Compound	Symmetry	Case	Functional	Result
CCe2N4	P-3m1, no. 164	for T = 300 K	r²SCAN	median heat-carrier speed in the least thermally conductive direction 2.6 km/s
MoO5P	P4/n, no. 85	for T = 600 K	r2SCAN+U+rVV10	median velocity of phonons carrying heat along the best-conducting direction 2.7 km/s; median τ_ph (heat carriers, highest-κ direction) 6.1 ps
Bi2ClO4Tm	P4/mmm, no. 123	for T = 300 K	r²SCAN	median velocity of phonons carrying heat along the best-conducting direction 2.1 km/s; median τ_ph (heat carriers, highest-κ direction) 11 ps
CaSb2Zn2	P-3m1, no. 164	for T = 300 K	r2SCAN+rVV10	median heat-carrier speed in the least thermally conductive direction 1.1 km/s; median lifetime of phonons carrying heat along the worst-conducting direction 10 ps
CoO8S2	C2/m, no. 12	for T = 300 K	r2SCAN+U+rVV10	median velocity of phonons carrying heat along the best-conducting direction 3.5 km/s
protoenstatite (magnesium metasilicate)	-	for T = 300 K	r²SCAN	median heat-carrier speed in the least thermally conductive direction 2.5 km/s; median lifetime of phonons carrying heat along the worst-conducting direction 3.4 ps
Ba5PtSe4	I4/mmm, no. 139	for T = 300 K	r2SCAN+rVV10	median velocity of phonons carrying heat along the best-conducting direction 1.2 km/s; median τ_ph (heat carriers, highest-κ direction) 14 ps
AsAuO4	C2/c, no. 15	for T = 300 K	r²SCAN	median velocity of phonons carrying heat along the best-conducting direction 2.0 km/s; median τ_ph (heat carriers, highest-κ direction) 27 ps
potassium metaantimonate (KSbO3)	R-3, no. 148	for T = 600 K	r²SCAN	median heat-carrier speed in the least thermally conductive direction 1.9 km/s; median lifetime of phonons carrying heat along the worst-conducting direction 6.4 ps
CuGeO3	C2/m	at 600 K	r2SCAN+rVV10	median heat-carrier speed in the least thermally conductive direction 1.7 km/s; median lifetime of phonons carrying heat along the worst-conducting direction 8.1 ps
AlCaInS4	Cmcm, no. 63	for T = 300 K	r²SCAN	median heat-carrier speed in the least thermally conductive direction 2.1 km/s; median lifetime of phonons carrying heat along the worst-conducting direction 14 ps
C22H12MnO8	P-1	at 300 K	r2SCAN+rVV10	median velocity of phonons carrying heat along the best-conducting direction 2.9 km/s; median τ_ph (heat carriers, highest-κ direction) 4.2 ps